Simulation summary

Q: What does r2SCAN with HSE06 band edges give for a magnesium atom occupying an aluminum lattice site in Ba₈Al₁₀O₅(BO₃)₁₂ (#2) (Wyckoff site 2i, x = 0.4, y = 0.37, z = 0.19) (remark: further charges may be stable)?
A: The emission width at 300 K (electron capture at charge 0) is 0.91 eV.

Q: What does RPBE give for the MoAlB MAB phase (010) surface?
A: The adsorption energy of O by RPBE is -1.39 eV, the adsorption energy of C by RPBE is 1.82 eV and the adsorption energy of C less that of O by RPBE is 3.22 eV.

Q: What does DD-RSH-CAM give for a potassium atom occupying a barium lattice site in rhombohedral BaTiO₃?
A: The emission width at 300 K (electron capture at charge 0) is 0.71 eV.

Task: estimate the r2SCAN result for the Co₂Ge₃ (111̄) surface (#15).
Answer: adsorption energy of F by r2SCAN -0.74 eV

Q: What does r2SCAN give for SrHf₃As₄ (#194)?
A: The states at the Fermi level per eV per atom of its element (Sr 4d) is 0.16, the states at the Fermi level per eV per atom of its element (Hf 5d) is 0.52, the states at the Fermi level per eV per atom of its element (As 4s) is 0.006 and the states at the Fermi level per eV per atom of its element (As 4p) is 0.10.

Task: estimate the r2SCAN+rVV10 result for Ba₆SeS₅ (#12).
Answer: shear modulus 26.0 GPa, Young's modulus 65.5 GPa, Poisson ratio 0.26, density 4.43 g/cm³, hydrostatic bulk modulus 45.5 GPa and universal anisotropy index 0.99

Q: What does HSE06 give for Sr₃AlN₃ (#14)?
A: The theoretical band gap is 2.84 eV.

Q: What does r2SCAN and r2SCAN+rVV10 give for AgBi5S8 (F-43m) (remark: signs depend on the cell's orientation)?
A: The electrons' part of the Pockels coefficient (r41) is -1.52 pm/V.

Q: What does r2SCAN give for TaRu₇ (#187)?
A: The plasma energy is 5.9 eV, the root mean square Fermi speed is 0.42 ×10⁶ m/s, the states of both spins at Fermi level is 1.06 per eV per atom, the electron phonon coupling lambda is 0.74, the transport electron phonon coupling is 0.72 and the phonon energy below which half of the transport coupling lies is 21 meV.

Task: estimate the r2SCAN+U+rVV10 shifted to the HSE06 gap result for RbPuTiBr₆ (#9).
Answer: theoretical onset above band gap 0.00 eV, onset of direct absorption at 10 per μm 1.73 eV, direct absorption at 589 nm 0.23 per μm and efficiency of an ideal solar cell 0.5 μm thick by direct absorption 11.0 %

Task: estimate the r2SCAN+U result for langasite Ba₃Fe₃TaSi₂O₁₄.
Answer: magnetisation 0.17 T

Q: What does r2SCAN+rVV10 give for Ag(111) deposited on Sr-terminated cubic perovskite-structured SrMoO₃(001)?
A: The work of separation is 1.13 J/m², the work of adhesion (at most twice the metal's surface energy) is 1.13 J/m² and the contact angle is 95 degrees.